First-principles data

crystal	symmetry	theory	result
Ti3O5	C2/c, #15	r2SCAN+U	maximum altermagnetic spin splitting 0.34 eV; average altermagnetic spin splitting 0.089 eV; energy of the lowest non-altermagnetic order relative to the lowest altermagnetic order 1.8 meV per magnetic atom
LaMoO3	R-3c, #167	r2SCAN+U	maximum altermagnetic spin splitting 0.11 eV; energy of the lowest non-altermagnetic order relative to the lowest altermagnetic order 31.9 meV per magnetic atom
FeAsO4	I41md	r2SCAN+U	maximum altermagnetic spin splitting 0.69 eV; average altermagnetic spin splitting 0.140 eV; energy of the lowest non-altermagnetic order relative to the lowest altermagnetic order 7.9 meV per magnetic atom
NiUO4	I4_1md, #109	r2SCAN+U	maximum altermagnetic spin splitting 0.41 eV; average altermagnetic spin splitting 0.058 eV; energy of the lowest non-altermagnetic order relative to the lowest altermagnetic order 0.3 meV per magnetic atom